1. monoclinic Hf₂TiMoC₂N₂ (space group C2): DFT (PBEsol) volume of the conventional unit cell 174.4 Å³, number of formula units Z 2
2. Ca3PBr3 (space group I4132): r²SCAN+rVV10 unit cell volume (56 atoms) 1606 Å³
3. Ti4Ni3Ag5Al4 (space group P-43m): EAM (force field) unit cell volume 267.4 Å³, number of atoms in the cell 16, volume per atom 16.71 Å³
4. cubic Na₆BiH₂Br (space group Fm3̄m): r²SCAN+rVV10 unit cell volume 835.2 Å³, number of atoms in the cell 40, volume per atom 20.88 Å³
5. tetragonal FeCu (space group P4/mmm): DFT (r2SCAN) volume of the conventional unit cell (2 atoms) 23.60 Å³
6. orthorhombic SrCa₅Ga₆ (space group Cmmm): DFT (r2SCAN) unit cell volume 602.2 Å³, number of atoms in the cell 24
7. monoclinic ScWO₄ (space group P2/c): r²SCAN+U cell volume V 137.3 Å³, number of formula units Z 2
8. rhombohedral Pb₄CdSe₅ (space group R3̄m): r²SCAN+rVV10 unit-cell volume (hexagonal axes) 827.4 Å³, number of formula units Z 3, volume per atom 27.58 Å³